| Crystal | Symmetry | Method | Magnetocrystalline anisotropy constant [MJ/m³] |
|---|---|---|---|
| Mn2InC | P63/mmc | r2SCAN with spin–orbit coupling | 1.08 |